## IrPd2NiSi4 (Pm, no. 6)
SevenNet-l3i5 (machine-learned potential) results
G_VRH: 41.55 GPa
VRH-averaged elastic modulus E: 115.0 GPa
ν_VRH: 0.384
polycrystalline longitudinal elastic wave velocity v_l: 5.136 km s⁻¹
speed of sound (shear waves, polycrystal): 2.228 km s⁻¹
elastic Debye temperature θ_D: 308.8 K

## SrCaZn (P4/nmm, no. 129)
PET-OMat-S (machine-learned potential) results
G_VRH: 6.92 GPa
VRH-averaged elastic modulus E: 18.57 GPa
C11: 23.53 GPa
C12: 18.97 GPa
C13: 15.24 GPa
C33: 30.12 GPa

## Ti5TeS3 (Cm, no. 8)
PET-MAD-S 1.6 (machine-learned potential) results
G_VRH: 51.63 GPa
VRH-averaged elastic modulus E: 130.1 GPa
ν_VRH: 0.260
polycrystalline longitudinal elastic wave velocity v_l: 5.698 km s⁻¹
speed of sound (shear waves, polycrystal): 3.246 km s⁻¹
elastic Debye temperature θ_D: 414.2 K

## BaLa4Y4 (I4/mmm, no. 139), on the lattice of BaEu4Y4
SevenNet-0 (machine-learned potential) results
G_VRH: 5.46 GPa
VRH-averaged elastic modulus E: 15.26 GPa
C11: 32.65 GPa
C12: 18.82 GPa
C13: 21.42 GPa
C33: 32.89 GPa

## Cd5ZnS2Se4 (P31m)
MACE-MPA-0 (machine-learned potential) results
G_VRH: 15.49 GPa
VRH-averaged elastic modulus E: 41.73 GPa
C11: 66.42 GPa
C12: 37.80 GPa
C13: 29.73 GPa
C33: 80.88 GPa

## MoNi2 (Fd-3m, no. 227)
EAM (force field) results
G_VRH: 68.69 GPa
VRH-averaged elastic modulus E: 179.8 GPa
C11: 231.3 GPa
C12: 119.6 GPa
C44: 78.90 GPa
ν_VRH: 0.309

## BaMgAsBr (P4/nmm, no. 129)
PET-MAD-S 1.6 (machine-learned potential) results
G_VRH: 17.41 GPa
VRH-averaged elastic modulus E: 44.31 GPa
C11: 61.43 GPa
C12: 23.58 GPa
C13: 18.92 GPa
C33: 49.23 GPa

## Zr3Pd2PtZn3In3 (Imm2, no. 44)
PET-OMAD-S (machine-learned potential) results
G_VRH: 28.59 GPa
VRH-averaged elastic modulus E: 79.64 GPa
highest Gamma-point phonon wavenumber of the calculated cell: 204.1 cm^-1
ΔE_mix vs. F-43m ZrPtZnIn and F-43m ZrPdZnIn: -2.063 meV atom⁻¹
ν_VRH: 0.393
polycrystalline longitudinal elastic wave velocity v_l: 4.088 km s⁻¹